Calculated properties

Q: What does rev-vdW-DF2 give for boron monoselenide (R-3m, No. 166)?
A: The magnetic moment is 0.00 μB/formula unit.

Q: What does r2SCAN+U give for Y11AlW12O48 (Cm) (remark: the magnetic order is undecided)?
A: The magnetic moment is 12.00 μB/formula unit.

Task: estimate the r2SCAN+rVV10 result for LaGeNbSe₅ (P4/nmm, No. 129).
Answer: magnetic moment 0.00 μB/formula unit

Task: estimate the r2SCAN result for Tb2MgNi2Cd2 (Cmmm) (remark: 4f moments left out).
Answer: magnetic moment 0.00 μB/formula unit

Q: What does r2SCAN+rVV10 give for CaOsN₂ (R-3m, No. 166) (remark: the magnetic order is undecided)?
A: The magnetic moment is 0.00 μB/formula unit.

Q: What does optB86b-vdW give for Sr2ZrRuO6 (I4/m) (remark: another spin order may be lower)?
A: The magnetic moment is 2.0 μB/formula unit.

Task: estimate the r2SCAN result for CrMnFe₁₄Co₆Al₂ (Pmm2, No. 25) (remark: the magnetic order is undecided).
Answer: magnetic moment 48.38 μB/formula unit

Q: What does r2SCAN give for Ni14ZnAl (Amm2)?
A: The magnetic moment is 8.37 μB/formula unit.

Q: What does r2SCAN+D3(BJ) give for ScTi₄In₅ (P4/mmm, No. 123) (remark: doubtful; other calculations of this phase find no net moment)?
A: The magnetic moment is 1.43 μB/formula unit.

Task: estimate the r2SCAN+rVV10 result for Th₄Ge₃Bi (I4/mmm, No. 139).
Answer: magnetic moment 0.00 μB/formula unit

Q: What does r2SCAN give for Sn2SF2 (P-3m1)?
A: The magnetic moment is 0.00 μB/formula unit.

Q: What does r2SCAN give for MnNiCl4 (Cmmm) (remark: another spin order may be lower)?
A: The magnetic moment is 3.0 μB/formula unit.

Q: What does r2SCAN+U+rVV10 give for RbTl2VCl5 (Immm)?
A: The magnetic moment is 0.00 μB/formula unit.

Q: What does SOGGA give for Ni₈Sn (I4/mmm, No. 139)?
A: The magnetic moment is 2.30 μB/formula unit.

Task: estimate the r2SCAN result for LiZr₄O₄N₂ (P2/m, No. 10).
Answer: magnetic moment 0.00 μB/formula unit

Task: estimate the PBEsol result for Li₃NpS₄ (C2/c, No. 15) (remark: another spin order may be lower).
Answer: magnetic moment 2.0 μB/formula unit

Task: estimate the r2SCAN+rVV10 result for Ba3Tb2O5Cl2 (I4/mmm) (remark: 4f moments left out).
Answer: magnetic moment 0.00 μB/formula unit

Task: estimate the r2SCAN+U result for Mn₂PdO₆ (Pbcn, No. 60).
Answer: magnetic moment 0.00 μB/formula unit

Task: estimate the PBE result for CrOsCu (P-3m1, No. 164).
Answer: magnetic moment 0.00 μB/formula unit

Q: What does r2SCAN+rVV10 give for tulameenite (FePt₂Cu) (remark: other calculations of this phase find no net moment)?
A: The magnetic moment is 3.81 μB/formula unit.

Task: estimate the r2SCAN result for CoRu₄Ir₄ (I4/mmm, No. 139).
Answer: magnetic moment 1.02 μB/formula unit

Task: estimate the r2SCAN result for U₃Ir₂Si₄ (C2/m, No. 12).
Answer: magnetic moment 0.00 μB/formula unit

Task: estimate the r2SCAN result for NaBC₂ (C2, No. 5).
Answer: magnetic moment 0.00 μB/formula unit

Q: What does r2SCAN give for LaCoGaN (P4/nmm, No. 129)?
A: The magnetic moment is 0.00 μB/formula unit.

Task: estimate the r2SCAN+rVV10 result for cubic lanthanum dihydride.
Answer: magnetic moment 0.00 μB/formula unit

Q: What does r2SCAN give for YCo₂Al (Pmma, No. 51)?
A: The magnetic moment is 3.25 μB/formula unit.

Q: What does PBEsol give for Fe₇Co (P4/mmm, No. 123)?
A: The magnetic moment is 17.87 μB/formula unit.

Task: estimate the r2SCAN+rVV10 result for KGaSe₂ (C2/c, No. 15).
Answer: magnetic moment 0.00 μB/formula unit

Task: estimate the r2SCAN+SOC result for Ni3Fe (I4/mmm).
Answer: magnetic moment 4.97 μB/formula unit

Q: What does r2SCAN give for cubic perovskite rubidium tantalate?
A: The magnetic moment is 0.00 μB/formula unit.

Q: What does r2SCAN give for MnRuCo3Ni3 (Amm2) (remark: another spin order may be lower)?
A: The magnetic moment is 11.89 μB/formula unit.

Q: What does r2SCAN give for Li₂Nb₃S₆ (R3m, No. 160)?
A: The magnetic moment is 0.00 μB/formula unit.